Calculated properties

Y2Mo3Ge4 (P21/c), (11-1) surface | r²SCAN | specific surface energy 1.66 J m⁻²